Compound; Symmetry; System; Theory; Remark; Result
Tl2RaO2; R-3m, No. 166; -; r²SCAN+rVV10; -; "size of the O NMR quadrupolar coupling C_Q 0.679 MHz; frequency of the uppermost O NQR line 0.204 MHz"
Mg2HgZn5Se8; P3m1, No. 156; -; PET-OMat-S+D3(BJ) (machine-learned potential); -; lowest optical phonon frequency at Γ (imaginary shown as negative) 15.72 cm⁻¹
Mg2Al2Se3Te2; P-3m1, No. 164; -; PET-OMAD-S+D3(BJ) (machine-learned potential); -; bulk modulus B_0 41 GPa
TiMn3Pt12; P4/mmm, No. 123; -; r2SCAN meta-GGA; -; "Ti 3d partial density of states at the Fermi level per eV per Ti atom 0.41; Mn 3d partial density of states at the Fermi level per eV per Mn atom 0.20; Pt 5d partial density of states at the Fermi level per eV per Pt atom 0.77"
MgMnNiRh; F-43m, No. 216; -; r2SCAN meta-GGA; -; "plasma energy 4.99 eV; RMS Fermi velocity 5.91 ×10⁵ m/s; ρ_0λ product 12.1 ×10⁻¹⁶ Ω m²; spin polarization of the current 3 %"
BaSrAg2In2; P-3m1, No. 164; -; r2SCAN meta-GGA; -; bulk modulus B 30.2 GPa
AuAlSe2; Ibam, No. 72; Ni-on-Al substitution (Ni_Al); HSE06 hybrid DFT; further charges may be stable; "ε(-/2-) − E_v 1.91 eV; E_c − ε(-/2-) 0.13 eV"
Ni5AuSe8; F-43m, No. 216; -; HSE06 hybrid DFT; -; "largest absolute integrated magnetization in any Ni atomic sphere 1.30 Bohr magnetons; largest absolute integrated magnetization in any Au atomic sphere 0.15 Bohr magnetons; largest absolute integrated magnetization in any Se atomic sphere 0.14 Bohr magnetons"
LiHF2; R-3m, No. 166; (10-14) face, top layer F, then LiH; r2SCAN meta-GGA; -; theoretical energy gap at the surface 8.37 eV
Sr3SiO5; P4/ncc, No. 130; -; DFT-LDA; doubtful: it includes the strain energy of another functional's geometry; ΔE_f -3.33 eV atom⁻¹
ScZn4Ga; P6/mmm, No. 191; -; r2SCAN meta-GGA; -; "small-sphere absorption in water over the 400–700 nm range 14 μm²/μm³; small-sphere absorption in water over the 700–1350 nm range 3.9 μm²/μm³"
PrBr3; P63/m, No. 176; mobile holes (h⁺); HSE06 hybrid DFT; -; "600 K Seebeck coefficient when doped to 1e+18 carriers per cubic centimeter 809 uV/K; 600 K Seebeck coefficient when doped to 1e+19 carriers per cubic centimeter 611 uV/K; 600 K Seebeck coefficient when doped to 1e+20 carriers per cubic centimeter 413 uV/K; 600 K Seebeck coefficient when doped to 1e+21 carriers per cubic centimeter 216 uV/K"
SrGa2Te2Se2; Cccm, No. 66; -; r²SCAN+rVV10 shifted to the HSE06 gap; -; "theoretical energy difference ΔE (absorption onset minus band gap) 0.90 eV; threshold energy for direct absorption of 10 per micrometer 2.79 eV; direct contribution to the absorption coefficient at 589 nm 0.017 per μm; ideal PCE at 0.5 μm absorber thickness (direct transitions only) 6.4 %"
Ni7O8; Fm-3m, No. 225; -; r²SCANh; -; cell volume per atom 9.4 Å³/atom
LiTl2US4; P2/m, No. 10; -; r2SCAN meta-GGA; -; "hole effective mass at 7° from the normal to the ab plane 2.4 m_0; b-axis hole effective mass 14 m_0; hole eff. mass (7° from a) 28 m_0"
SiH/MoSi2N4 bilayer; -; -; r²SCAN+rVV10 with HSE06 band edges; -; CBO (SiH − MoSi2N4) 0.911 eV
AgSn5; Cmmm, No. 65; (010) face, film thickness 22.0 Å; WC; doubtful: it includes the strain energy of another functional's geometry; γ_surf 0.47 J/m^2
SrS3O9; C2, No. 5; -; GW (G₀W₀@r²SCAN); -; theoretical band gap 6.96 eV
LaAlO3; Imma, No. 74; -; r2SCAN meta-GGA; -; "b-axis hole effective mass 1.6 m_0; effective hole mass parallel to a 1.7 m_0; hole effective mass along c 1.9 m_0"
Pt2Si3; P63/mmc, No. 194; (10-12) face; r2SCAN meta-GGA; perhaps lowered by a distortion; γ_surf 1.21 J/m^2
Ba2CN2Cl2; C2/m, No. 12; -; r2SCAN meta-GGA; -; "mean clamped-ion dielectric constant 2.989; zero-frequency electronic refractive index (directional average) 1.729"
Y2Pt2O7; Fd-3m, No. 227; 300 K; r2SCAN meta-GGA; -; "cubic-to-harmonic force ratio in percent at classical thermal displacements 12; percentage of the inverse lifetime of heat-carrying phonons due to four-phonon collisions 3; coherences' conductivity κ_C as a percentage of total lattice thermal conductivity 2"
K4AuOCl; Cmcm; -; r²SCAN+rVV10; -; "size of the Cl NMR quadrupolar coupling C_Q 1.70 MHz; frequency of the uppermost Cl NQR line 0.861 MHz"
non-crystalline Al0.35Si0.35K0.25Sr0.05O1.4; -; -; r²SCAN+rVV10; "a learned potential made the glass; the cells have voids"; "harmonic phonon specific heat at 500 K 0.892 kJ/(kg K); harmonic phonon specific heat at 600 K 0.937 kJ/(kg K)"
Sc3Pt5; Cmmm, No. 65; -; r2SCAN meta-GGA; -; worst-axis resistivity scaling figure of merit ρ_0 × λ 23.7 ×10⁻¹⁶ Ω m²
Sr/AlSb (001) Schottky junction; -; -; r2SCAN meta-GGA; -; interfacial energy γ -3.04 J/m^2
Sr2Ga2O5; Pbca, No. 61; -; r²SCANh; -; theoretical band gap 4.66 eV
K3AuTe; Pnma, No. 62; (121) face; r2SCAN meta-GGA; perhaps lowered by a distortion; γ_surf 0.19 J/m^2
Mg4ZrN4; P-1; Zr vacancy, in the growth that favours it most; r²SCAN with HSE06 band edges; further charges may be stable; E_form (E_F at midgap) 4.68 eV
SrPb2I6; C2/m; -; r²SCAN + spin-orbit coupling; -; "hole-band spin splitting 0.00 meV; valence-band spin-splitting coefficient α 0.00 eV Å; energy separation of the spin-split conduction bands 0.00 meV; spin-splitting strength α in the conduction band 0.00 eV Å"
KNO2; Cm, No. 8; mobile holes (h⁺); r²SCAN + spin-orbit coupling; -; "900 K Seebeck coefficient when doped to 1e+18 carriers per cubic centimeter 847 uV/K; 900 K Seebeck coefficient when doped to 1e+19 carriers per cubic centimeter 649 uV/K; 900 K Seebeck coefficient when doped to 1e+20 carriers per cubic centimeter 450 uV/K; 900 K Seebeck coefficient when doped to 1e+21 carriers per cubic centimeter 253 uV/K"
Fd-3m Ge(111) on P-3m1 Rb2PtC2(11-20); -; -; r²SCAN+rVV10 with HSE06 band edges; -; "VBO (Ge − Rb2PtC2) 0.508 eV; CBO (Ge − Rb2PtC2) -0.309 eV"